Computed values

Mg4Mn3Ga3 in Pmma / r²SCAN / total spin moment 0.00 μB per formula unit
Hf<sub>2</sub>VCr<sub>3</sub> intermetallic in R-3m / r²SCAN / total magnetic moment 0.00 μB per formula unit